DFT results

Formula & Symmetry & Case & Theory & Remark & Result \\
\hline
CeHf$_7$O$_{16}$ & P1 & positive charge carriers (holes) & HSE06 + SOC & - & Seebeck coefficient (1e+18 cm⁻³ doping, 300 K) 618 uV/K; Seebeck coefficient (1e+19 cm⁻³ doping, 300 K) 420 uV/K; Seebeck coefficient (1e+20 cm⁻³ doping, 300 K) 233 uV/K; Seebeck coefficient (1e+21 cm⁻³ doping, 300 K) 104 uV/K \\
CoVS$_3$ & P2$_1$/m & - & optPBE-vdW & - & electronic density of states near the Fermi level (within about 0.4 eV) 0.589 states/eV per atom \\
WMoRu$_5$Cu & Amm2 & on the lattice of WMoRu5Ag & DFT-PBEsol & - & total EPC strength λ 0.409; mean free path of electrons at 300 K 4.622 nm \\
calcium dioxide & C2/c & - & DFT-r2SCAN & - & wavenumber of the most intense infrared band 307 1/cm; IR intensity of the most intense mode 339 km/mol; total IR intensity 965 km/mol; maximum polar-mode LO frequency ω$_{LO}$ 500 1/cm \\
tetragonal diindium trisulfide & - & conduction-band electrons & HSE06 + SOC & - & Seebeck coefficient (1e+18 cm⁻³ doping, 900 K) -427 uV/K; Seebeck coefficient (1e+19 cm⁻³ doping, 900 K) -236 uV/K; Seebeck coefficient (1e+20 cm⁻³ doping, 900 K) -85 uV/K \\
MgZn3Se4 & I-42m & - & DFT-r2SCAN & - & percent a-axis strain at 1% volumetric strain 0.34; per cent change in c-axis length for a unit-cell volume change of 1 per cent 0.32 \\
AgAu$_2$Zn$_4$ & R$\bar{3}$m & - & DFT-r2SCAN & - & bulk elastic modulus 108 GPa \\
Y$_2$Pt$_8$P & Amm2 & - & DFT-r2SCAN & - & average atomic basin volume of yttrium from Bader analysis 14.8 Å3; average atomic basin volume of platinum from Bader analysis 19.3 Å3; average atomic basin volume of phosphorus from Bader analysis 12.7 Å3 \\
BaInCrF6 & P3m1 & - & r2SCAN+U & - & mean combined spin moment of each Cr atom and the polarization it induces 3 μ_B \\
NaTlAg$_2$Te$_2$ & P$\bar{3}$m1 & - & r2SCAN+rVV10 & - & calculated direct gap E$_g$^dir 0.69 eV; calculated E$_g$^SOC 0.45 eV \\
Mo$_3$Lu gate electrode on a-SiO$_2$ & - & - & r2SCAN with HSE06 band edges & a learned potential made the glass; doubtful & φ$_{Bp}$ 5.698 eV \\
CaIn2SiO6 & Cc & at 2 GPa & DFT-r2SCAN & - & maximum first-shell O–neighbour separation r$_{max}$ 2.525 Å; (V − V$_0$)/V$_0$ -1.976 % \\